DFT results

Crystal	Symmetry	System	Functional	Remark	Result	experimental value
CaCu₅	R32, no. 155	-	r2SCAN	-	absorption of a small sphere in water (400 to 700 nm) 21 μm²/μm³; absorption of a small sphere in water (700 to 1350 nm) 4.8 μm²/μm³	-
Sc2TiN3	I4/mmm	-	r2SCAN+DMFT at 600 K	-	magnetic ions' share of the states at the poorer edge of the gap by DMFT, taken as 0 if there is no gap or a wide band sets it 0.00 %	-
La₂NiPtO₆	C2/m, no. 12	-	HSE06	-	theoretical least direct gap 3.55 eV; theoretical band gap with spin-orbit coupling 3.46 eV	-
Ca₃Pd₈Pt	R3̄m, no. 166	-	r2SCAN	-	mean Bader charge (Ca) 1.42 e; mean Bader charge (Pd) -0.42 e; mean Bader charge (Pt) -0.87 e	-
KAgTe	P6₃/mmc, no. 194	at 300 K	r2SCAN+rVV10	-	median speed (heat carriers along the worst direction) 0.99 km/s; median lifetime (heat carriers along the worst direction) 13 ps	-
Sc3Ir2Si4	Pnma	-	r2SCAN	-	resistivity times mean free path along worst axis 59.4 ×10⁻¹⁶ Ω m²	-
La₂GeWO₈	I4̄, no. 82	-	r2SCAN	signs depend on the cell's orientation	second-harmonic coefficient (d14) 3.12 pm/V; second-harmonic coefficient (d31) 0.27 pm/V	-
lead sulfide	Pnma, no. 62	-	HSE06+D3	-	theoretical least direct gap 1.70 eV; density 7.97 g/cm³; energy above competing phases 13 meV/atom	PbS (galena, Fm-3m): density 7.57 g/cm³ (X-ray cell); PbS (rocksalt, Fm-3m): smallest direct gap 0.41 eV (300 K, direct)
CsK₂Cl₃	P3̄m1, no. 164	-	N12	-	lowest optical phonon at the zone centre (negative if imaginary) 50.44 cm⁻¹	-
sodium triselenide	Pnma, no. 62	substitutional As on the Se site (As_Se), site 4c at 0.38 0.25 0.2	r2SCAN with HSE06 band edges	-	zero phonon line (hole capture at charge -1) 1.16 eV; relaxation energy (hole capture at charge -1) 0.34 eV; mean phonon energy (hole capture at charge -1) 20 meV; lower bound on the Huang Rhys factor (hole capture at charge -1) 16.5; classical barrier to nonradiative capture (hole capture at charge -1) 0.50 eV; emission peak if radiative (hole capture at charge -1) 0.82 eV	-
MgZn₂S₃	Cmc2₁, no. 36	-	a search for surface states (r2SCAN)	may differ on a face or cut of like energy	theoretical semilocal surface band gap 3.20 eV	-
NbVO₄F₂	P1̄, no. 2	-	r2SCAN+rVV10	-	theoretical least direct gap 1.87 eV	-
Ni5Zn8	I-43m	-	LDA	-	shear modulus 59 GPa; Young's modulus 160 GPa	-
glassy Ta₀.₄₂Te₀.₅₈O₂.₂₁	-	-	r2SCAN+rVV10	a learned potential made the glass	density 6.26 g/cm³	-
ErMoC2	Pnma	-	r2SCAN	-	mean Bader charge (Er) 1.76 e; mean Bader charge (Mo) 1.42 e; mean Bader charge (C) -1.59 e	-
K2CdSnCl6	R3	-	r2SCAN+rVV10 shifted to the HSE06 gap	-	refractive index at long wavelengths 1.87; electronic permittivity 3.48; refractive index at 589 nm 1.94; birefringence at long wavelengths 0.022; birefringence at 589 nm 0.023; Abbe number 15	-
Pb₅S₂I₆	C2/m, no. 12	-	r2SCAN+rVV10	-	bulk modulus 22 GPa	-
KSb₂	C2/m, no. 12	-	HSE06	-	electronic permittivity 12.5; refractive index 3.54; birefringence 1.699; reflectance below the gap 0.313; electronic polarisability 19.9 Å³ per formula unit	-
In₅AsSb₄	I4̄, no. 82	(100)-oriented surface, 10.2 Å film	r2SCAN+D4	doubtful: the cells may differ in a second way, such as a distortion that only some of them made, so their differences needn't come from the stated change	theoretical band gap 1.02 eV	-
palladium phosphide sulfide	Pbcn, no. 60	-	r2SCAN+rVV10 shifted to the HSE06 gap	-	refractive index at 589 nm (along a) 3.46; refractive index at 589 nm (along b) 4.34; refractive index at 589 nm (along c) 4.28	-
NiCr₂S₄	C2/m, no. 12	at 600 K	r2SCAN	-	cubic forces at classical thermal displacements percent of harmonic 23; four phonon percent of heat carrying phonons scattering 11; tunnelling percent of conductivity 8	-
PdIn6Sn2	Amm2	-	r2SCAN	-	reflectance (450 nm) 80 %; reflectance (550 nm) 81 %; reflectance (633 nm) 82 %; reflectance (650 nm) 82 %	-
Zr₃C₂S	P6₃/mmc, no. 194	-	r2SCAN	-	states at the Fermi level 0.18 per eV per atom	-
LaBiSnO₆	P3̄1c, no. 163	-	r2SCAN	-	rms displacement at 298 K (La, c) 0.069 Å; rms displacement at 298 K (La, perpendicular to c) 0.087 Å; rms displacement at 298 K (Bi, c) 0.078 Å; rms displacement at 298 K (Bi, perpendicular to c) 0.062 Å; rms displacement at 298 K (Sn, c) 0.081 Å; rms displacement at 298 K (Sn, perpendicular to c) 0.064 Å	-
MgIn₂IrO₆	R3, no. 146	-	HSE06	-	sizes of the largest moments within atomic spheres (Ir) 0.53 μB	-
LaRhSi	P4/nmm, no. 129	-	r2SCAN	-	colour CIELAB (L*) 73; colour CIELAB (a*) 0.00; colour CIELAB (b*) -2; colour CIELAB (C*) 2	-
Ag₂Ta₄O₁₁	R3̄c, no. 167	antisite Ta on the Ag sublattice (Ta_Ag)	r2SCAN with HSE06 band edges	further charges may be stable	zero phonon line (hole capture at charge +3) 3.43 eV; relaxation energy (hole capture at charge +3) 0.94 eV; mean phonon energy (hole capture at charge +3) 69 meV; lower bound on the Huang Rhys factor (hole capture at charge +3) 13.7; classical barrier to nonradiative capture (hole capture at charge +3) 1.64 eV; emission peak if radiative (hole capture at charge +3) 2.49 eV	-
TaAuZn₂	P4mm, no. 99	-	r2SCAN	-	mean interband ε2 from 800 to 2500 nm 28	-
α-quartz germanium dioxide	-	interstitial Br (Brᵢ) diffusion, singly positive	r2SCAN	-	migration barrier (along [0 0 1]) 1.00 eV; upper bound on the migration barrier (in all three dimensions) 1.57 eV	-
In₂IrO₆	Pnnm, no. 58	at 600 K	r2SCAN	-	frequency below which heat is carried (50%) 50 cm-1; frequency below which heat is carried (90%) 145 cm-1	-
LiVTe₂	C2/m, no. 12	-	r2SCAN	-	net moment 0.51 μB/atom	-
C₁₂H₁₂Br₃N₂Sb	P1̄, no. 2	-	HSE06	-	theoretical band gap 3.36 eV	-